Simulation summary

When ReIr2 (space group Cmcm) is calculated with DFT-r2SCAN, the absorption of a small sphere in water (400 to 700 nm) is 7.0 μm²/μm³ and the absorption of a small sphere in water (700 to 1350 nm) is 3.0 μm²/μm³.